## dinickel germanide in P6_3/mmc, -1% (11-20) biaxial strain
r2SCAN results
c-axis length: 4.981 Å
volumetric mass density: 9.231 g/cc
mean distance to the closest neighbouring atom: 2.355 Å
minimum first-shell distance around Ge: 2.287 Å
d_max from Ge to its first coordination shell: 2.636 Å
relative change in the (11-20) interplanar spacing: 1.068 %
expt.: unstrained Ni2Ge (B8_1, P63/mmc): a = 3.934, c = 5.056 Å

## GePt4Te5 in R-3m, -1.2% (11-20) biaxial strain
r2SCAN results
c-axis length: 47.63 Å
volumetric mass density: 11.39 g/cc
mean distance to the closest neighbouring atom: 2.746 Å
minimum first-shell distance around Te: 2.714 Å
d_max from Te to its first coordination shell: 2.908 Å
relative change in the (11-20) interplanar spacing: 1.175 %

## CsHKP in P3m1
HSE06 results
remark: doubtful: two programs disagree under PBEsol
c-axis length: 4.980 Å

## RhSi2Zn in P4/nmm, under uniaxial strain of +1.5% in the [010] direction
r2SCAN results
c-axis length: 9.139 Å
volumetric mass density: 6.387 g/cc
mean distance to the closest neighbouring atom: 2.442 Å
minimum first-shell distance around Rh: 2.385 Å
d_max from Rh to its first coordination shell: 2.709 Å
average lateral strain: -0.491 %